PBEsol run on Ni3InSnS2 (R-3m), ε_biax = -0.75% in the (0001) plane finished: near-Fermi-level density of states (DOS, window half-width ≈ 0.2 eV) = 0.491 states/eV per atom, E(ε) − E(0) = 0.880 meV atom⁻¹, average in-plane stress (tensile positive) = -1.259 GPa
PBEsol+SOC run on SrMgAg (I4/mmm) finished: near-Fermi-level density of states (DOS, window half-width ≈ 0.2 eV) = 0.714 states/eV per atom
v2-sregTM run on VMnIrRh (Pmmm), ε_biax = +4.5% in the (001) plane, all other strains zero (remark: doubtful) finished: near-Fermi-level density of states (DOS, window half-width ≈ 0.2 eV) = 0.976 states/eV per atom, average electron speed at the Fermi level = 3.501 10⁵ m/s, spin polarization ratio near the Fermi energy = -33.38 %, largest single-site spin moment (m_max) = 2.853 μB
LDA run on PtAl4Ge (P4/mmm) finished: near-Fermi-level density of states (DOS, window half-width ≈ 0.2 eV) = 0.243 states/eV per atom
LDA run on CuPt (Pmma) finished: near-Fermi-level density of states (DOS, window half-width ≈ 0.2 eV) = 0.878 states/eV per atom
rMS-RPBEl run on PdPt2PTe (P21/m) finished: near-Fermi-level density of states (DOS, window half-width ≈ 0.2 eV) = 0.421 states/eV per atom
TPSS run on Ti3NiRh2 (P4/mmm) finished: near-Fermi-level density of states (DOS, window half-width ≈ 0.2 eV) = 1.291 states/eV per atom
PBEsol run on Nb2TaMo4 (R3m) finished: near-Fermi-level density of states (DOS, window half-width ≈ 0.2 eV) = 0.514 states/eV per atom, VRH shear modulus G = 94.94 GPa, Hill Young's modulus EH = 251.9 GPa, second-order elastic constant C11 = 363.1 GPa, second-order elastic constant C12 = 173.4 GPa, second-order elastic constant C13 = 193.3 GPa
r2SCAN run on Ti3AuAl2 (Cmmm), (010) surface, 5.9 Å film finished: near-Fermi-level density of states (DOS, window half-width ≈ 0.2 eV) = 1.286 states/eV per atom
v2-sregTM run on Er6In2N (Fm-3m), cell parameters taken from La6In2N (remark: doubtful) finished: near-Fermi-level density of states (DOS, window half-width ≈ 0.2 eV) = 2.018 states/eV per atom
LAK run on LiIr2CuO6 (R3), cell parameters taken from LiIr2AgO6 finished: near-Fermi-level density of states (DOS, window half-width ≈ 0.2 eV) = 0.672 states/eV per atom
optB88-vdW run on Pd3Zn (I4/mmm) finished: near-Fermi-level density of states (DOS, window half-width ≈ 0.2 eV) = 0.800 states/eV per atom, average electron speed at the Fermi level = 2.676 10⁵ m/s
r²SCAN+D3(BJ)-ATM run on Sc5In2Al (I4/mmm) finished: near-Fermi-level density of states (DOS, window half-width ≈ 0.2 eV) = 1.088 states/eV per atom
HISS run on TiWAl (Fmm2) finished: near-Fermi-level density of states (DOS, window half-width ≈ 0.2 eV) = 0.540 states/eV per atom
AM05 run on LuPd (Cmcm) finished: near-Fermi-level density of states (DOS, window half-width ≈ 0.2 eV) = 0.619 states/eV per atom, average electron speed at the Fermi level = 5.360 10⁵ m/s
r²SCAN+SOC run on La3CuGe3 (Imm2), ε_biax = -3% in the (001) plane, all other strains zero finished: near-Fermi-level density of states (DOS, window half-width ≈ 0.2 eV) = 0.725 states/eV per atom
rVV10 run on PdTiNi2Ge2 (P-6m2), cell parameters taken from PdCoNi2Ge2 finished: near-Fermi-level density of states (DOS, window half-width ≈ 0.2 eV) = 0.698 states/eV per atom
rev-vdW-DF2 run on CuO (Cmce), [010]–[100] shear strain: +0.75% finished: near-Fermi-level density of states (DOS, window half-width ≈ 0.2 eV) = 0.765 states/eV per atom, E(ε) − E(0) = 0.141 meV atom⁻¹, shear component of the stress tensor = 0.131 GPa
PBEsol run on Cu6GaSb (Pmm2), [001]–[100] shear strain: +4.5% finished: near-Fermi-level density of states (DOS, window half-width ≈ 0.2 eV) = 0.270 states/eV per atom, E(ε) − E(0) = 4.223 meV atom⁻¹, shear component of the stress tensor = 2.403 GPa
r2SCAN run on BaAu2Sn2 (I4/mmm), [110]–[001] shear strain: +1.5% finished: near-Fermi-level density of states (DOS, window half-width ≈ 0.2 eV) = 0.428 states/eV per atom, E(ε) − E(0) = 0.513 meV atom⁻¹, shear component of the stress tensor = 0.434 GPa
LDA (VWN) run on V5Ge (Cmmm) finished: near-Fermi-level density of states (DOS, window half-width ≈ 0.2 eV) = 0.962 states/eV per atom
HSE06 run on BaAuZn2Si (I4mm) finished: near-Fermi-level density of states (DOS, window half-width ≈ 0.2 eV) = 0.314 states/eV per atom
LAK run on hexagonal FeGe (P6/mmm), ε_biax = +3% in the (10-10) plane finished: near-Fermi-level density of states (DOS, window half-width ≈ 0.2 eV) = 0.460 states/eV per atom, spin polarization ratio near the Fermi energy = -9.07 %, largest single-site spin moment (m_max) = 2.698 μB [expt.: unstrained FeGe (hexagonal, P6/mmm): ordered moment = 1.67 μB (for Fe, 4.2 K)]
PBEsol run on Sr2RuCuZn6 (C2/m), +1% biaxial strain in the (001) plane finished: near-Fermi-level density of states (DOS, window half-width ≈ 0.2 eV) = 0.493 states/eV per atom, E(ε) − E(0) = 0.950 meV atom⁻¹, average in-plane stress (tensile positive) = 0.755 GPa